DFT results

At the r2SCAN with HSE06 band edges level, S on N's site in Sc2(CN2)3 [R-3c] (in equilibrium with the phases into which the crystal would decompose) shows a formation energy at the VBM for charge state +1 of -0.21 eV, a formation energy at the VBM for charge state 0 of 3.11 eV, a formation energy at the VBM for charge state -1 of 6.17 eV, a formation energy at the VBM for charge state -2 of 10.38 eV and a formation energy at the VBM for charge state -3 of 15.03 eV.

According to r²SCAN, K2Zn2ZrS5 [Cmc21, no. 36] has a D_calc of 3.19 g/cm^3, a decomposition energy (negative if stable) of 37 meV per atom and an E_coh per atom of 3.90 eV per atom.

According to r²SCAN, L12 MgAg3 [Pm-3m] has a λ_e-ph of 0.20, a partial λ of the lowest three phonon branches relative to λ_tot of 34 %, a critical temperature for superconductivity of 0.00 K, a T_c (anisotropic) of 0.00 K, an electronic heat capacity coefficient renormalised by electron-phonon coupling of 3.1 mJ/(K² mol of formula units) and a density of states at the Fermi level for both spins of 0.28 per eV per atom.

According to r²SCAN, AgMn2Si2Te6 [P-31c, no. 163] has a D_calc of 5.70 g/cm^3, a decomposition energy (negative if stable) of 59 meV per atom, an E_coh per atom of 3.17 eV per atom and a total density of states (TDOS) at E_F of 0.35 per eV per atom.

According to r2SCAN+U+rVV10, V3SCl7 [Cm] has a ΔE_hull of 29 meV per atom and a D_calc of 2.98 g/cm^3.

According to r²SCAN, Li3US4 [I4/mmm, no. 139] has an elastic shear modulus of 35.4 GPa, an E of 86.9 GPa, a transverse contraction ratio of 0.23, a D_calc of 4.29 g/cm^3, a bulk modulus −V(∂P/∂V) of 50.8 GPa and a universal anisotropy of 0.51.

According to r²SCAN, Y2Pt3AuSi4 [P-4m2] has an imaginary part of the interband dielectric function at 0.5 eV of 36, an imaginary part of the interband dielectric function at 0.75 eV of 25, an imaginary part of the interband dielectric function at 1 eV of 18, an imaginary part of the interband dielectric function at 1.25 eV of 19, an imaginary part of the interband dielectric function at 1.5 eV of 18 and an imaginary part of the interband dielectric function at 2 eV of 10.

At the PET-MAD-S 1.6 (machine-learned potential) level, BaHgAsH [P4/nmm] (-1% biaxial strain in the (001) plane) (remark: without LO-TO splitting) shows a top zone-centre optical mode of 752 1/cm.

At the r2SCAN+rVV10 and r2SCAN level, UO2F2 [R-3m] shows a ν of the strongest IR band of 246 1/cm, an infrared intensity I_IR of the strongest IR-active phonon of 821 km/mol, an infrared intensity sum of 1755 km/mol and a highest LO frequency of the IR-active modes of 1054 1/cm.

According to r2SCAN + spin-orbit coupling, Ni5Pt6Al [C2/m, no. 12] has a magnetocrystalline anisotropy constant of 0.85 MJ/m³, a magnetic anisotropy ΔE of 0.17 meV per magnetic atom, a μ₀H_a of 4.8 T, a magnetic hardness parameter √(K/(μ₀M_s²)) of 2.33, a theoretical maximum energy product of 39 kJ/m³ and a spin magnetization of 0.44 T.

According to r2SCAN+U, NaCoHP2O7 [P1, no. 1] has a ΔE_hull of 0.0 meV per atom and a D_calc of 3.31 g/cm^3.

According to r2SCAN+rVV10, Tl3Nd2NpS6 [C2/m, no. 12] has an average volume per atom of 27 Å³ per atom.

According to r2SCAN + spin-orbit coupling, Ba2ZnRhO6 [Fm-3m] has a m_orb(O) for M ∥ c of 0.005 Bohr magnetons and an orbital magnetic moment of oxygen with spins along the a axis of 0.005 Bohr magnetons.

According to r²SCAN, ZrAu6In [C2/m, no. 12] has an unscreened intraband plasma energy of 3.86 eV, a smallest eigenvalue of the unscreened plasma frequency tensor of 2.99 eV, a lowest plasmon frequency of 11.17 eV, a localized surface plasmon resonance quality factor −ε_1/ε_2 at 633 nm of 0.33, a solar absorptance of an opaque sample of 36 % and a visible light transmittance of a 10 nm film of 19 %.

At the r2SCAN+rVV10 with HSE06 band edges level, a Te antisite on the Bi site in tetradymite-type Bi2Te2Se (remark: further charges may be stable) shows a (1+/0) charge transition level above the VBM of 0.70 eV and a (1+/0) charge transition level below the CBM of 0.00 eV.

According to r²SCAN, BaYb2Mo4O16 [C2/c] has a VBM offset between the two spin channels of 0.04 eV and an opposite-spin conduction band edge above the CBM of 2.77 eV.